Formula  Space group  Functional  Result
PtZn2Ga intermetallic  C2/m, No. 12  r²SCAN  resistivity times mean free path along worst axis 22.5 ×10⁻¹⁶ Ω m²
V5Mo4Mn  P4/mmm  r²SCAN  resistivity times mean free path along worst axis 15.8 ×10⁻¹⁶ Ω m²; spin polarisation of current -14 %
SrLaNi10 intermetallic  Pmmm, No. 47  r²SCAN  resistivity times mean free path along worst axis 16.1 ×10⁻¹⁶ Ω m²; spin polarisation of current 18 %
BaNi3Ga2 intermetallic  C2/m, No. 12  r²SCAN  resistivity times mean free path along worst axis 53.9 ×10⁻¹⁶ Ω m²
Sr2In5Al3 intermetallic  P-4m2, No. 115  r²SCAN  resistivity times mean free path along worst axis 105 ×10⁻¹⁶ Ω m²
YSc2AgO  P4/mmm  r²SCAN  resistivity times mean free path along worst axis 23.4 ×10⁻¹⁶ Ω m²
MoPd5Zn4 intermetallic  P4/mmm, No. 123  r²SCAN  resistivity times mean free path along worst axis 17.7 ×10⁻¹⁶ Ω m²
tantalum nickel selenide Ta2NiSe5  Cmcm, No. 63  r²SCAN+rVV10  resistivity times mean free path along worst axis 633 ×10⁻¹⁶ Ω m²
lanthanum ruthenium gallium carbide La2Ru2Ga2C  C2/m, No. 12  r²SCAN  resistivity times mean free path along worst axis 38.1 ×10⁻¹⁶ Ω m²
CaY4Pd5 intermetallic  P4/mmm, No. 123  r²SCAN  resistivity times mean free path along worst axis 13.4 ×10⁻¹⁶ Ω m²
Y8GeSb4Se3  R-3m, No. 166  r²SCAN+rVV10  resistivity times mean free path along worst axis 30.2 ×10⁻¹⁶ Ω m²
BiRh3O6  Cmmm  r²SCAN  resistivity times mean free path along worst axis 40.5 ×10⁻¹⁶ Ω m²
La8RhAg2 intermetallic  C2/m, No. 12  r²SCAN  resistivity times mean free path along worst axis 29.8 ×10⁻¹⁶ Ω m²
NbVCAs  P6_3mc, No. 186  r²SCAN  resistivity times mean free path along worst axis 14.1 ×10⁻¹⁶ Ω m²
Y8C3Se3S  R-3m, No. 166  r²SCAN  resistivity times mean free path along worst axis 51.3 ×10⁻¹⁶ Ω m²
magnesium ruthenium aluminum boride Mg2Ru5AlB2  P4/mbm, No. 127  r²SCAN  resistivity times mean free path along worst axis 20.0 ×10⁻¹⁶ Ω m²; spin polarisation of current 13 %
CuAl2-type AgIn2  -  r²SCAN  resistivity times mean free path along worst axis 10.1 ×10⁻¹⁶ Ω m²
Zr5Al3  I4/mcm  r²SCAN  resistivity times mean free path along worst axis 40.5 ×10⁻¹⁶ Ω m²; spin polarisation of current 14 %
hafnium molybdenum boride Hf2MoB2  Immm, No. 71  r²SCAN  resistivity times mean free path along worst axis 13.7 ×10⁻¹⁶ Ω m²
nickel zinc boride Ni6ZnB3  Cmc2_1, No. 36  r²SCAN  resistivity times mean free path along worst axis 34.9 ×10⁻¹⁶ Ω m²
Mg16HfAl12  R3m  r²SCAN  resistivity times mean free path along worst axis 25.0 ×10⁻¹⁶ Ω m²
lanthanum manganese indium germanide La3MnIn3Ge2  P-62m, No. 189  r²SCAN  resistivity times mean free path along worst axis 57.8 ×10⁻¹⁶ Ω m²
barium palladium arsenide Ba2Pd8As  Amm2, No. 38  r²SCAN  resistivity times mean free path along worst axis 61.4 ×10⁻¹⁶ Ω m²
Pd3GeSe  Pmc2_1, No. 26  r²SCAN  resistivity times mean free path along worst axis 37.3 ×10⁻¹⁶ Ω m²
lanthanum yttrium plutonium sulfide LaY2PuS4  P2/m, No. 10  r²SCAN  resistivity times mean free path along worst axis 27.9 ×10⁻¹⁶ Ω m²
Ca2NiCu  P21/m  r²SCAN  resistivity times mean free path along worst axis 41.9 ×10⁻¹⁶ Ω m²
TiFe6Ga intermetallic  P4/mmm, No. 123  r²SCAN  resistivity times mean free path along worst axis 24.4 ×10⁻¹⁶ Ω m²; spin polarisation of current 18 %
LaSc2NiIr2Sn3  Amm2, No. 38  r²SCAN  resistivity times mean free path along worst axis 45.2 ×10⁻¹⁶ Ω m²
Ag7Au2Al2 intermetallic  C2/m, No. 12  r²SCAN  resistivity times mean free path along worst axis 17.1 ×10⁻¹⁶ Ω m²
cesium silver gold fluoride Cs4AgAuF  P2_1/m, No. 11  r²SCAN  resistivity times mean free path along worst axis 66.6 ×10⁻¹⁶ Ω m²
La3Rh7Sn2 intermetallic  R-3m, No. 166  r²SCAN  resistivity times mean free path along worst axis 21.2 ×10⁻¹⁶ Ω m²
yttrium iron boride YFe12B6  R-3m, No. 166  r²SCAN  resistivity times mean free path along worst axis 16.5 ×10⁻¹⁶ Ω m²; spin polarisation of current 60 %